First-principles data

[r²SCAN+rVV10] Rb₂Se₄Te in C2/m, at 300 K: median speed (heat carriers along the best direction) = 1.2 km/s, median lifetime (heat carriers along the best direction) = 5.0 ps
[r²SCAN] Sn4Ge25 in I-4: density = 5.41 g/cm³, energy above competing phases = 68 meV/atom, cohesive energy = 3.71 eV/atom, states at Fermi level = 0.23 per eV per atom
[ωB97X] B4PAs2Sb in Pmm2, +0.5% biaxial strain in the (100) plane: computed band gap = 5.9 eV
[rMS-RPBEl] MnN₂Se₂ in P3̄m1: density of states within about 0.2 eV of the Fermi level = 0.199 states/eV per atom, spin polarisation near the Fermi level = -22.54 %, largest spin moment on one atom = 2.983 μB
[PBEsol] barium hexafluorostannate (BaSnF₆) in R3̄m, on the lattice of BaIrF6: lowest optical phonon at the zone centre (negative if imaginary) = -57.96 cm⁻¹
[PBEsol] PdRh₄(001) slab in Immm, 6.7 Å film: work function = 4.8 eV
[r²SCAN] Co₅Pd₂Pt₂ in C2/m: net moment = 1.3 μB/atom
[r²SCAN+rVV10] Cl₆MgRu in P3̄1m: energy above hull = 48 meV/atom, cohesive energy = 3.33 eV/atom, density = 2.89 g/cm³
[r²SCAN] diiron silicide (Fe₂Si) in P6̄2m: interband ε2 (3 eV) = 12, interband ε2 (5 eV) = 7.6
[r²SCAN] V₄WZr in F4̄3m: shear modulus = 27.8 GPa, Young's modulus = 79.6 GPa, Poisson ratio = 0.43, density = 8.73 g/cm³, hydrostatic bulk modulus = 192 GPa, universal anisotropy index = 0.11
[r²SCAN] Sr2Zn6Ge3 in P-62m: field gradient Vzz (Sr) = -0.24 ×10²¹ V/m², field gradient's asymmetry (Sr) = 0.00, quadrupole coupling size (Sr) = 1.80 MHz, highest NQR line (Sr) = 0.300 MHz, field gradient Vzz (Ge) = -4.61 ×10²¹ V/m², field gradient's asymmetry (Ge) = 0.03
[r²SCAN] Cu₆GeNbS₈ in P6₃mc: mean on site force constant (Cu) = 79 N/m, mean on site force constant (Ge) = 198 N/m, mean on site force constant (Nb) = 409 N/m, mean on site force constant (S) = 153 N/m
[r²SCAN+rVV10] LiYAsH in P4/nmm: volume = 17 Å³/atom
[r²SCAN+U] NiO₄PbZn in Imma: field gradient Vzz (Pb) = -17.9 ×10²¹ V/m², field gradient's asymmetry (Pb) = 0.48, field gradient Vzz (Zn) = -1.04 ×10²¹ V/m², field gradient's asymmetry (Zn) = 0.47, quadrupole coupling size (Zn) = 3.08 MHz, highest NQR line (Zn) = 0.888 MHz
[OFR2] Al₄CoCu₂NiPt₂ in Cm: density of states within about 0.4 eV of the Fermi level = 0.568 states/eV per atom
[r²SCAN+rVV10] Cs₂Li₂NpS₄ in C2/m: energy above hull = 0.0 meV/atom, cohesive energy = 4.15 eV/atom, density = 4.62 g/cm³, formation energy with spin-orbit coupling = -1.700 eV/atom
[r²SCAN] MnSi₂Zr₂ in C2/m: electrons per atom (filled shells, Zr 4d) = 3.2, band centre from the Fermi level (filled shells, Zr 4d) = -2.20 eV, electrons per atom (filled shells, Mn 3d) = 5.8, band centre from the Fermi level (filled shells, Mn 3d) = -2.57 eV, electrons per atom (filled shells, Si 3p) = 3.1, band centre from the Fermi level (filled shells, Si 3p) = -3.48 eV
[r²SCAN+rVV10] CeRbSe₂ in R3̄m: rms displacement along one axis at 0 K (Rb) = 0.052 Å, rms displacement along one axis at 0 K (Ce) = 0.037 Å, rms displacement along one axis at 0 K (Se) = 0.045 Å
[r²SCAN] InSn in Cmmm, 119Sn Mössbauer spectrum: isomer shift against CaSnO3 or SnO2 (Sn) = 2.86 mm/s, quadrupole splitting (Sn) = -0.46 mm/s, field gradient Vzz (Sn) = 5.51 ×10²¹ V/m², field gradient's asymmetry (Sn) = 0.27
[r²SCAN] Cu₃PtY₄ in Pmm2: volume = 22 Å³/atom
[vdW-DF3-opt2] Bi₂SSe₂ in R3̄m: energy of formation = -0.4 eV/atom
[r²SCAN] nickel germanide (NiGe) in P4/nmm: absorption of a small sphere in water (400 to 700 nm) = 12 μm²/μm³, absorption of a small sphere in water (700 to 1350 nm) = 4.9 μm²/μm³
[r²SCAN] Au₆Ba₁₂Ca in Im3̄: field gradient Vzz (Ba) = -3.34 ×10²¹ V/m², field gradient's asymmetry (Ba) = 0.80, quadrupole coupling size (Ba) = 19.1 MHz, highest NQR line (Ba) = 10.5 MHz, field gradient Vzz (Ca) = 0.00 ×10²¹ V/m²
[r²SCAN+U] In₃NiO₆ in P3̄1m: computed least direct gap = 1.10 eV
[MACE-MPA-0 (machine-learned potential)] HgMg₂O₅Zn₂ in R3m: lowest optical phonon at the zone centre (negative if imaginary) = 24.04 cm⁻¹
[r²SCAN+rVV10] Pt(001)/diamond-structured C(110): spacing = 1.77 Å
[r²SCAN+rVV10] La(111)/CaF₂(111) (remark: this method failed a lab check: a work of adhesion's change between two substrates): work of separation = 0.67 J/m², work of adhesion (at most twice the metal's surface energy) = 0.67 J/m², contact angle = 102 degrees
[r²SCAN with HSE06 band edges] strontium gallate (SrGa₂O₄) in P2₁/c, chlorine substitutional on oxygen, site 4e at 0.19 0.72 0.42, in the growth that favours it most (remark: further charges may be stable): formation energy with Fermi level at valence band top (charge +1) = -1.83 eV, formation energy with Fermi level at valence band top (charge -1) = 6.98 eV
[r²SCAN + SOC] Ca₂CrN₃ in P1̄, holes (remark: The undoped crystal's own electrons and holes change the coefficient by 10 μV/K or more up to 10¹⁹ per cm³ at 900 K, and the second set's often at heavier doping and lower temperature too. Those values, of which some even have their sign reversed, hang on the gap, and on giving electrons and holes the same relaxation time. r2SCAN usually makes a gap too narrow. HSE06 gives these bands a gap of 2.04 eV): Seebeck coefficient at 600 K (doping 1e+18 per cm³) = 761 μV/K, Seebeck coefficient at 600 K (doping 1e+19 per cm³) = 568 μV/K, Seebeck coefficient at 600 K (doping 1e+20 per cm³) = 370 μV/K, Seebeck coefficient at 600 K (doping 1e+21 per cm³) = 174 μV/K
[PBEsol] Ca₄PdPt₂ in R3̄m: elastic constant C33 = 87.58 GPa, elastic constant C44 = 30.27 GPa, Poisson's ratio (Hill average) = 0.305, longitudinal speed of sound in a polycrystal = 3.729 km/s, transverse speed of sound in a polycrystal = 1.976 km/s, elastic Debye temperature = 230.4 K
[r²SCAN+rVV10] 3R-tungsten diselenide, neutral tungsten vacancy, W-rich: unrelaxed formation energy = 5.65 eV, change of net moment = 0.0 μB
[r²SCAN] AgF₁₂In₄ in I4/mmm: electrons per atom (filled shells, Ag 4d) = 10, band centre from the Fermi level (filled shells, Ag 4d) = -3.85 eV, electrons per atom (filled shells, In 5s) = 0.6, band centre from the Fermi level (filled shells, In 5s) = -7.79 eV, electrons per atom (filled shells, In 5p) = 0.5, band centre from the Fermi level (filled shells, In 5p) = -7.78 eV